First-principles data

Q: What does r2SCAN give for IrSi2 (iridium silicide) [Fm-3m, no. 225]?
A: The ΔE (rutile) is 266 meV per atom.